Task: estimate the r²SCAN result for Sc3IrGa2 (space group P4/mmm, #123).
Answer: average atomic basin volume of scandium from Bader analysis 11.1 Å3, average atomic basin volume of iridium from Bader analysis 26.1 Å3 and average atomic basin volume of gallium from Bader analysis 24.1 Å3

Task: estimate the r²SCAN result for YZrRh (space group Pmmn, #59).
Answer: average atomic basin volume of yttrium from Bader analysis 17.0 Å3, average atomic basin volume of zirconium from Bader analysis 19.3 Å3 and average atomic basin volume of rhodium from Bader analysis 30.7 Å3

Task: estimate the r²SCAN result for V3As2 (space group C2/m, #12).
Answer: average atomic basin volume of vanadium from Bader analysis 11.3 Å3 and average atomic basin volume of arsenic from Bader analysis 21.2 Å3

Task: estimate the r²SCAN result for Cs2WO4 (space group C2/m, #12).
Answer: average atomic basin volume of cesium from Bader analysis 35.8 Å3, average atomic basin volume of tungsten from Bader analysis 12.3 Å3 and average atomic basin volume of oxygen from Bader analysis 19.8 Å3

Task: estimate the r²SCAN+U+rVV10 result for Cs3Mo2Cl9 (space group P63/mmc).
Answer: average atomic basin volume of cesium from Bader analysis 36.1 Å3, average atomic basin volume of molybdenum from Bader analysis 13.8 Å3 and average atomic basin volume of chlorine from Bader analysis 30.2 Å3

Task: estimate the r²SCAN result for Rb2BaP2O6 (space group C2/m).
Answer: average atomic basin volume of rubidium from Bader analysis 26.0 Å3, average atomic basin volume of barium from Bader analysis 25.1 Å3, average atomic basin volume of phosphorus from Bader analysis 5.5 Å3 and average atomic basin volume of oxygen from Bader analysis 18.3 Å3

Task: estimate the r²SCAN result for Sc2PtAu6 (space group C2/m, #12).
Answer: average atomic basin volume of scandium from Bader analysis 10.0 Å3, average atomic basin volume of platinum from Bader analysis 20.0 Å3 and average atomic basin volume of gold from Bader analysis 19.8 Å3

Task: estimate the r²SCAN+U result for BiMg30MnO32 (space group P4/mmm, #123).
Answer: average atomic basin volume of bismuth from Bader analysis 17.9 Å3, average atomic basin volume of magnesium from Bader analysis 4.6 Å3, average atomic basin volume of manganese from Bader analysis 9.2 Å3 and average atomic basin volume of oxygen from Bader analysis 14.3 Å3

Task: estimate the r²SCAN+rVV10 result for TlSrVS4 (space group P21/m, #11).
Answer: average atomic basin volume of thallium from Bader analysis 30.1 Å3, average atomic basin volume of strontium from Bader analysis 18.8 Å3, average atomic basin volume of vanadium from Bader analysis 9.4 Å3 and average atomic basin volume of sulfur from Bader analysis 30.8 Å3

Q: What does r²SCAN give for LiCaSi2 (space group Pnma, #62)?
A: The average atomic basin volume of lithium from Bader analysis is 3.7 Å3, the average atomic basin volume of calcium from Bader analysis is 14.6 Å3 and the average atomic basin volume of silicon from Bader analysis is 31.0 Å3.

Task: estimate the r²SCAN result for Cu2MgS2 (space group P-3m1, #164).
Answer: average atomic basin volume of copper from Bader analysis 12.2 Å3, average atomic basin volume of magnesium from Bader analysis 5.7 Å3 and average atomic basin volume of sulfur from Bader analysis 23.5 Å3

Q: What does r²SCAN give for NaCl-type RuH?
A: The average atomic basin volume of ruthenium from Bader analysis is 13.0 Å3 and the average atomic basin volume of hydrogen from Bader analysis is 2.6 Å3.

Task: estimate the r²SCAN result for MgTi5Mn4 (space group P4/mmm, #123).
Answer: average atomic basin volume of magnesium from Bader analysis 9.7 Å3, average atomic basin volume of titanium from Bader analysis 12.1 Å3 and average atomic basin volume of manganese from Bader analysis 18.4 Å3

Task: estimate the r²SCAN result for Ca2Ag3F8 (space group C2/m, #12).
Answer: average atomic basin volume of silver from Bader analysis 15.8 Å3, average atomic basin volume of calcium from Bader analysis 11.6 Å3 and average atomic basin volume of fluorine from Bader analysis 13.5 Å3

Task: estimate the r²SCAN result for Ba2Au4SnGe3 (space group P-4m2, #115).
Answer: average atomic basin volume of barium from Bader analysis 25.5 Å3, average atomic basin volume of gold from Bader analysis 25.7 Å3, average atomic basin volume of tin from Bader analysis 22.9 Å3 and average atomic basin volume of germanium from Bader analysis 19.9 Å3

Q: What does r²SCAN give for Ta4Nb3Ru (space group P4/mmm)?
A: The average atomic basin volume of tantalum from Bader analysis is 17.3 Å3, the average atomic basin volume of niobium from Bader analysis is 16.7 Å3 and the average atomic basin volume of ruthenium from Bader analysis is 19.4 Å3.

Q: What does r²SCAN give for Hf6RuGa2 (space group P-62m, #189)?
A: The average atomic basin volume of hafnium from Bader analysis is 17.6 Å3, the average atomic basin volume of ruthenium from Bader analysis is 24.3 Å3 and the average atomic basin volume of gallium from Bader analysis is 23.2 Å3.

Task: estimate the r²SCAN result for YPd2Ga (space group Pnma, #62).
Answer: average atomic basin volume of yttrium from Bader analysis 15.3 Å3, average atomic basin volume of palladium from Bader analysis 21.4 Å3 and average atomic basin volume of gallium from Bader analysis 14.7 Å3

Task: estimate the r²SCAN result for Pd7SnSe2 (space group I4/mmm, #139).
Answer: average atomic basin volume of palladium from Bader analysis 17.2 Å3, average atomic basin volume of tin from Bader analysis 15.8 Å3 and average atomic basin volume of selenium from Bader analysis 17.0 Å3

Task: estimate the r²SCAN result for LaScPt2Ga2 (space group P-3m1, #164).
Answer: average atomic basin volume of lanthanum from Bader analysis 22.2 Å3, average atomic basin volume of scandium from Bader analysis 10.5 Å3, average atomic basin volume of platinum from Bader analysis 27.0 Å3 and average atomic basin volume of gallium from Bader analysis 16.5 Å3

Q: What does r²SCAN give for Ca4Pt3Au (space group Pmm2)?
A: The average atomic basin volume of calcium from Bader analysis is 13.9 Å3, the average atomic basin volume of platinum from Bader analysis is 32.9 Å3 and the average atomic basin volume of gold from Bader analysis is 32.3 Å3.

Q: What does r²SCAN give for Ba3Ca5 (space group P4mm, #99)?
A: The average atomic basin volume of barium from Bader analysis is 47.9 Å3 and the average atomic basin volume of calcium from Bader analysis is 53.4 Å3.

Q: What does r²SCAN+rVV10 give for C22H30N12O8Zn (space group P-1, #2)?
A: The average atomic basin volume of zinc from Bader analysis is 9.1 Å3, the average atomic basin volume of carbon from Bader analysis is 8.8 Å3, the average atomic basin volume of oxygen from Bader analysis is 17.2 Å3, the average atomic basin volume of nitrogen from Bader analysis is 12.7 Å3 and the average atomic basin volume of hydrogen from Bader analysis is 4.9 Å3.

Task: estimate the r²SCAN result for corundum-type Mg4Nb2O9.
Answer: average atomic basin volume of magnesium from Bader analysis 4.7 Å3, average atomic basin volume of niobium from Bader analysis 9.1 Å3 and average atomic basin volume of oxygen from Bader analysis 13.8 Å3

Q: What does r²SCAN+rVV10 give for BaAuAs2 (space group Cmcm, #63)?
A: The average atomic basin volume of barium from Bader analysis is 26.3 Å3, the average atomic basin volume of gold from Bader analysis is 23.4 Å3 and the average atomic basin volume of arsenic from Bader analysis is 24.6 Å3.

Task: estimate the r²SCAN+rVV10 result for Ba2La3Te6 (space group C2/m, #12).
Answer: average atomic basin volume of barium from Bader analysis 29.6 Å3, average atomic basin volume of lanthanum from Bader analysis 24.3 Å3 and average atomic basin volume of tellurium from Bader analysis 51.7 Å3

Task: estimate the r²SCAN result for Cu2Al3 (space group P-3m1, #164).
Answer: average atomic basin volume of copper from Bader analysis 22.6 Å3 and average atomic basin volume of aluminum from Bader analysis 9.2 Å3

Q: What does r²SCAN give for MgZr2Cu6 (space group P6/mmm, #191)?
A: The average atomic basin volume of magnesium from Bader analysis is 5.9 Å3, the average atomic basin volume of zirconium from Bader analysis is 14.4 Å3 and the average atomic basin volume of copper from Bader analysis is 16.5 Å3.

Q: What does r²SCAN give for Y4Ru3In (space group P4/mmm, #123)?
A: The average atomic basin volume of yttrium from Bader analysis is 15.1 Å3, the average atomic basin volume of ruthenium from Bader analysis is 27.2 Å3 and the average atomic basin volume of indium from Bader analysis is 27.4 Å3.

Q: What does r²SCAN+rVV10 give for Ba4RhCuZn2 (space group P-6m2, #187)?
A: The average atomic basin volume of barium from Bader analysis is 47.0 Å3, the average atomic basin volume of rhodium from Bader analysis is 30.8 Å3, the average atomic basin volume of copper from Bader analysis is 25.3 Å3 and the average atomic basin volume of zinc from Bader analysis is 23.7 Å3.

Q: What does r²SCAN give for NaSr3Y(PO4)3F (space group P-3)?
A: The average atomic basin volume of sodium from Bader analysis is 8.9 Å3, the average atomic basin volume of strontium from Bader analysis is 16.7 Å3, the average atomic basin volume of yttrium from Bader analysis is 12.1 Å3, the average atomic basin volume of phosphorus from Bader analysis is 2.8 Å3, the average atomic basin volume of oxygen from Bader analysis is 15.3 Å3 and the average atomic basin volume of fluorine from Bader analysis is 17.1 Å3.

Q: What does r²SCAN give for Ru2CuAl3 (space group Cmmm, #65)?
A: The average atomic basin volume of ruthenium from Bader analysis is 23.4 Å3, the average atomic basin volume of copper from Bader analysis is 15.4 Å3 and the average atomic basin volume of aluminum from Bader analysis is 5.5 Å3.